{"formula": "CdMg2S2Se", "sg": "No. 160", "xc": "PET-OMAD-S (machine-learned potential)", "VRH shear modulus G [GPa]": 15.94, "Hill-averaged Young's modulus [GPa]": 43.48, "C11 [GPa]": 76.17, "C12 [GPa]": 44.85, "C13 [GPa]": 38.57, "C33 [GPa]": 82.92}
{"formula": "Ga2Hf6Si", "sg": "No. 123", "xc": "MACE-MPA-0 (machine-learned potential)", "VRH shear modulus G [GPa]": 22.37, "Hill-averaged Young's modulus [GPa]": 62.64, "C11 [GPa]": 191.2, "C12 [GPa]": 37.32, "C13 [GPa]": 82.91, "C33 [GPa]": 151.3}
{"formula": "BiISr2", "sg": "No. 166", "xc": "PET-OMAD-S (machine-learned potential)", "VRH shear modulus G [GPa]": 12.48, "Hill-averaged Young's modulus [GPa]": 31.27, "C11 [GPa]": 43.13, "C12 [GPa]": 14.89, "C13 [GPa]": 13.26, "C33 [GPa]": 26.36}
{"formula": "Ba2O6TlV", "sg": "No. 148", "case": "lattice parameters set to Ba2TlNbO6 values", "xc": "r2SCAN", "VRH shear modulus G [GPa]": 49.23, "Hill-averaged Young's modulus [GPa]": 126.8, "C11 [GPa]": 165.8, "C12 [GPa]": 67.18, "C13 [GPa]": 63.54}
{"formula": "Co3Ni3Pt2", "sg": "No. 160", "xc": "EAM (force field)", "VRH shear modulus G [GPa]": 58.45, "Hill-averaged Young's modulus [GPa]": 158.5, "C11 [GPa]": 281.1, "C12 [GPa]": 147.9, "C13 [GPa]": 125.2, "C33 [GPa]": 289.0}
{"formula": "InSY2", "sg": "No. 166", "xc": "PET-OMat-S (machine-learned potential)", "VRH shear modulus G [GPa]": 33.12, "Hill-averaged Young's modulus [GPa]": 84.94, "C11 [GPa]": 107.9, "C12 [GPa]": 31.05, "C13 [GPa]": 54.01, "C33 [GPa]": 92.06}
{"formula": "Zr5Al", "sg": "Cmmm", "xc": "PET-OMat-S (machine-learned potential)", "VRH shear modulus G [GPa]": 30.31, "Hill-averaged Young's modulus [GPa]": 81.31, "ν (Hill average)": 0.342, "longitudinal sound speed in the polycrystalline material [km/s]": 4.534, "vt (polycrystal) [km/s]": 2.224, "Debye temperature from elastic wave velocities [K]": 266.1}
{"formula": "Sc3Zn5", "sg": "No. 65", "xc": "PET-OMAD-S (machine-learned potential)", "VRH shear modulus G [GPa]": 37.09, "Hill-averaged Young's modulus [GPa]": 96.14, "ν (Hill average)": 0.296, "longitudinal sound speed in the polycrystalline material [km/s]": 4.753, "vt (polycrystal) [km/s]": 2.559, "Debye temperature from elastic wave velocities [K]": 331.3}